Computed values

compound	space group	functional	remark	result
UCo2Ge2	P4/mmm	DFT (r2SCAN)	doubtful	magnetic moment 0.24 μB per formula unit
TaRe	#221	DFT (r2SCAN)	-	magnetic moment per formula unit 0.00 μB
Mg7Mn2O9	#162	r2SCAN+U	-	total moment μ_tot 0.00 μB per formula unit
TlCuHfSe3	#63	DFT (r2SCAN)	-	magnetic moment 0.00 μB/formula unit
LaSnI	I4/mmm	r2SCAN+rVV10	-	net moment per formula unit 0.00 μB
TaVIr2O8	#71	optB88-vdW	another spin order may be lower	total magnetic moment per formula unit 0.96 μB
Y2PtSe4	#2	r2SCAN+rVV10	-	total spin moment 0.00 μB/formula unit
TiTaCo	#69	DFT (r2SCAN)	-	magnetic moment per formula unit 0.20 μB
CsCl-type YCd	-	DFT (r2SCAN)	-	magnetic moment 0.00 μB per formula unit
Fe2Co3PtNi2	#65	vdW-DF-cx	another spin order may be lower	magnetic moment 12.08 μB per formula unit
Fe5Co4Pt	#123	WC	another spin order may be lower	net magnetic moment 21.49 μB/formula unit
FeCrI2F2	#98	r2SCAN+U	-	net moment 0.00 μB/formula unit